DFT results

According to DFT (r2SCAN), La7Ti8VSb8O48(10-11) surface (space group No. 149) (remark: may be polar) has an E_surf of 0.92 J m⁻².